Within PBEsol, Be3HgSe4 (space group P-43m) is found to have a compression modulus of 71 GPa.

Within r²SCAN+U, Cu3Mo2O10 (space group P21/c) (remark: not an altermagnet, but too close in energy to one to be ranked) is found to have a transport spin polarization for the optimal current direction of 0.00 %, a max. AM spin splitting of 0.00 eV and a mean altermagnetic band splitting of 0.000 eV.

MgCd2Te3 (space group Cc) was studied in r²SCAN+rVV10 and r²SCAN, where its C46 equals -5.2 GPa.

Hg2USe2 (space group C2/m) was studied in r²SCAN+rVV10, where its Fermi-level DOS including spin-orbit effects equals 0.47 per eV per atom.

Within HSE06, BaMn2P2 (space group I4/mmm) (remark: in its own antiferromagnetic order) is found to have a magnetic moment of 0.00 μ_B/atom.

Within r²SCAN+rVV10, NaYCl4 (space group P2/c) is found to have an electron DOS mass mde of 3.0 m0, an electron effective density of states (Nc) at 300 K of 1.3e+20 cm⁻³, an energy difference between the first and second conduction bands of 0.00 eV, a hole effective mass of 5.1 m0, an effective hole mass for density of states calculations of 8.4 m0 and an effective density of states in the valence band at 300 K of 6.1e+20 cm⁻³.

Ba3ThSe7 (space group Imm2) was studied in r²SCAN+rVV10 shifted to the HSE06 gap, where its theoretical absorption onset relative to the band gap equals 0.38 eV, its absorption threshold for vertical transitions at α = 10 μm⁻¹ equals 2.98 eV, its optical absorption coefficient for vertical transitions at a wavelength of 589 nm equals 0.31 per μm and its theoretical maximum power conversion efficiency of a 0.5 μm thick solar cell from direct absorption equals 14.8 %.

Within r2SCAN, the (110) surface of Bi2TeO6 (space group Cmce) (terminated by O over Bi) is found to have a change in distance of the outermost O atoms from the slab midplane on relaxation of 0.40 Å.

Within LDA, NaSnPO5 (space group C2/c) (remark: doubtful: it includes the strain energy of another functional's geometry) is found to have an E_form of -2.35 eV per atom.

Ba2GaTaO6 (space group Fm-3m) (at 300 K) was studied in r2SCAN, where its frequency at 50% cumulative lattice thermal conductivity for 100 nm grains equals 120 cm^-1 and its frequency at 90% cumulative lattice thermal conductivity for 100 nm grains equals 340 cm^-1.

Within r²SCAN+rVV10, a cubic YbHg (110)/monoclinic Pd7Se2 (10-1) stack is found to have a work of separation of 2.89 J m⁻², a shortest interfacial contact distance of 2.66 Å and a contact potential difference V_CPD of -1.59 eV.

Within r2SCAN, CeMnSi (space group P4/nmm) is found to have an E_form of -0.59 eV per atom.

Y2IrSi (space group P21/m) was studied in r2SCAN, where its avg. Bader charge (Y) equals 1.65 e, its avg. Bader charge (Ir) equals -2.34 e and its avg. Bader charge (Si) equals -0.96 e.

Within HSE06 with spin–orbit coupling, conduction electrons in proustite silver thioarsenite is found to have a thermoelectric power (TEP) at 900 K with doping of 1e+18 per cubic centimetre of -681 uV/K, a thermoelectric power (TEP) at 900 K with doping of 1e+19 per cubic centimetre of -483 uV/K, a thermoelectric power (TEP) at 900 K with doping of 1e+20 per cubic centimetre of -289 uV/K and a thermoelectric power (TEP) at 900 K with doping of 1e+21 per cubic centimetre of -115 uV/K.

cadmium borohydride (space group P42nm) was studied in r2SCAN, where its V/N equals 9.5 Å^3/atom.

Within r²SCAN with HSE06 band edges, Sb(Ge) in magnesium germanium phosphide (space group I-42d) is found to have a (+/0) CTL above the VBM of 1.64 eV, a (+/0) CTL below the CBM of 0.47 eV, a (0/-) CTL above the VBM of 1.84 eV and a (0/-) CTL below the CBM of 0.27 eV.